First-principles data

## orthorhombic ordered TlI$_{0.5}$Cl$_{0.5}$ (Amm2), +1% biaxial strain in the (001) plane
optB88-vdW results
calculated minimum vertical band gap: 1.734 eV

## zinc-blende CdS (F-43m)
DD-r²SCANH results
calculated minimum vertical band gap: 2.617 eV
experiment: band gap = 2.5 eV (cubic, 298 K)

## monoclinic ordered In$_{0.2}$Ga$_{0.8}$As (Cm)
revPBE0 results
calculated minimum vertical band gap: 1.603 eV
experiment: In0.2Ga0.8As (alloy, F-43m): band gap = 1.13 eV (film, 300 K, direct; epitaxial single crystal on (100) GaAs, n = 1e17-1e18 cm-3, electroreflectance)

## orthorhombic ordered RbAuSe$_{0.5}$Te$_{0.25}$S$_{0.25}$ (Imm2), at 2 GPa
HSE06 results
calculated minimum vertical band gap: 2.999 eV

## Cs2ZrBr5I (I4mm), -0.8% biaxial strain in the (100) plane
r²SCAN+rVV10 results
calculated minimum vertical band gap: 2.635 eV

## orthorhombic TiAgCu$_3$Te$_4$ (I222), -2.4% biaxial strain in the (001) plane
ωB97X results
calculated minimum vertical band gap: 5.678 eV

## tetragonal Li$_2$BaGeS$_4$ (I$\bar{4}$2m)
DD-PBE0 results
calculated minimum vertical band gap: 3.511 eV
experiment: band gap = 3.66 eV (tetragonal)

## tetragonal GaLiMg$_2$S$_4$ (I$\bar{4}$2m)
HSE06 results
calculated minimum vertical band gap: 4.397 eV
orientationally averaged effective hole mass (harmonic average): 0.720 m_e